DFT results

Compound & Space group & Method & Formation enthalpy [eV atom⁻¹] \\
\hline
OsSb$_{2}$O$_{7}$ & Pnma, orthorhombic & r2SCAN+rVV10 & -1.37 \\
HfCoGa5 & P4/mmm & r2SCAN & -0.34 \\